Simulation summary

* TlAuS (Pmma): r²SCAN+rVV10 unit cell volume 154.9 Å³, number of formula units Z 2
* RhLaCa2Sr (P4/mmm): PBEsol unit cell volume 177.0 Å³, number of atoms in the cell 5
* MoZrC (I41md): PBEsol cell volume 173.1 Å³, number of atoms in the cell 12
* γ-MoC: PBE+rVV10L conventional cell volume (2 atoms) 20.67 Å³